DFT results

When ordered TiNiGe0.5Si0.5 (Pmn2_1) is calculated with PBE, the cell volume V (12 atoms) is 163.7 Å³.